SrOHCl (P6$_{3}$mc, #186) by r2SCAN meta-GGA (remark: signs depend on the cell's orientation) => optical-phonon contribution to the Pockels tensor element r$_{33}$ -2.07 pm/V, optical-phonon contribution to the Pockels tensor element r$_{13}$ 0.58 pm/V, optical-phonon contribution to the Pockels tensor element r$_{51}$ 0.33 pm/V
R-3m NaErS2(10-14) on I-42m Ag2ZnSnS4(001) by r2SCAN+rVV10 => ideal work of separation 0.776 J/m², minimum distance across the interface d$_{min}$ 2.46 angstrom, interfacial dipole shift -0.293 eV
NiMg$_{2}$La (Cmcm, #63) by r2SCAN meta-GGA => La 5d orbital occupancy per atom 2.9, barycentre of the filled part of the La 5d band referenced to the Fermi energy -1.72 eV, La 4f orbital occupancy per atom 0.2, barycentre of the filled part of the La 4f band referenced to the Fermi energy -1.14 eV, Ni 3d orbital occupancy per atom 9.0, barycentre of the filled part of the Ni 3d band referenced to the Fermi energy -1.62 eV
Sc$_{2}$CaO(10$\bar{1}$1) slab (R$\bar{3}$m, #166) by r2SCAN meta-GGA (remark: perhaps lowered by a distortion) => surface energy 0.68 J/m²